Calculated properties

crystal & symmetry & case & functional & result \\
\hline
orthorhombic Ni$_{4}$SbAs & Imma & - & r2SCAN meta-GGA & real relative permittivity (n² − k²) at 633 nm -4.3; dielectric loss factor ε″ at 633 nm wavelength 20 \\
rhombohedral Ti$_{3}$Fe$_{8}$Sn & R3m & - & r2SCAN meta-GGA & volume scaling exponent of the magnetic moment 1.15; K 138 GPa \\
CdHf2TeO8 & Cmmm & - & r2SCAN meta-GGA & electron DOS effective mass 1.1 mₑ; effective DOS N$_{c}$ (T = 300 K) 2.8e+19 cm⁻³; energy separation between the two lowest conduction bands 1.91 eV; hole effective mass 1.1 mₑ; m$_{dh}$* 2.6 mₑ; N$_{v}$ at 300 K 1.1e+20 cm⁻³ \\
Gd2O2Se & P-3m1 & at 600 K & r2SCAN meta-GGA & cubic anharmonicity of the forces at classical thermal amplitudes as a percentage of the harmonic term 21; 4ph percentage of the scattering rate of heat-carrying modes 10; coherence contribution to lattice thermal conductivity in percent 3 \\